DFT results

| Crystal | Space group | System | Method | Remark | Result |
|---|---|---|---|---|---|
| tetragonal NiSn₄ | I4/mmm | biaxial ε∥ = -2.4%, (001) plane | PBEsol | - | lowest optical phonon at the zone centre (negative if imaginary) 40.95 cm⁻¹ |
| AmMoN3 | C2/c | - | r²SCAN | - | formation energy -0.87 eV per atom |
| tetragonal Co₂Fe₉Mn | P4/mmm | - | HSE03 | doubtful: the cell isn't fully relaxed | magnetic moment 2.89 μB per atom |
| orthorhombic AlGaPdRu | Pmmm | - | r²SCAN | - | states at the Fermi level 0.27 per eV per atom |